Simulation summary

compound  space group  method  result
Ti3NbN4  I4/mmm  PBEsol  conventional cell volume (16 atoms) 154.0 Å³
monoclinic W2N3  Cm, #8  r2SCAN  conventional cell volume 217.4 Å³; number of atoms in the cell 20; volume per atom 10.87 Å³
cubic Ta5Ru3  Im-3m, #229  r2SCAN  conventional cell volume (16 atoms) 258.2 Å³; volume per atom 16.14 Å³
3R-WS2  -  optB86b-vdW  conventional cell volume (hexagonal axes, 9 atoms) 161.8 Å³; volume per atom 17.98 Å³
hexagonal Nb2RuCo3  P6_3/mmc, #194  PET-OMat-S (machine-learned potential)  conventional cell volume 160.5 Å³; number of formula units Z 2
cubic KZn2  Fd-3m, #227  PBE+D3(BJ)  conventional cell volume 551.6 Å³; number of formula units Z 8
tetragonal InPS4  I-4, #82  PET-OMAD-S+D3(BJ) (machine-learned potential)  conventional cell volume (Z = 2) 266.1 Å³
FeNb4V3Se20  Pm  r²SCAN+rVV10  conventional cell volume 606.8 Å³; number of formula units Z 1; volume per atom 21.67 Å³
CsRbH2Po2  Amm2  PET-MAD-S 1.6 (machine-learned potential)  conventional cell volume 428.9 Å³; number of formula units Z 2
rhombohedral AuZn  R-3m, #166  PBE+D3  conventional cell volume (hexagonal axes, Z = 3) 95.23 Å³
orthorhombic Ti4Ni2Si3Ge  Amm2, #38  HSE06  conventional cell volume 277.3 Å³; number of atoms in the cell 20
fcc Ca  -  PBE  conventional cell volume 160.3 Å³; number of atoms in the cell 4
Ca2Sn3Te5  I4/mmm  r²SCAN+rVV10  conventional cell volume 640.0 Å³; number of formula units Z 2
BaSrF4  P4/mmm  PBE+D3  conventional cell volume 109.3 Å³; number of atoms in the cell 6
tetragonal CdAl2SiSb4  I-42m, #121  r²SCAN+rVV10  conventional cell volume 471.8 Å³; number of formula units Z 2; volume per atom 29.49 Å³
GaP  -  PBEsol  conventional cell volume 160.8 Å³; number of formula units Z 4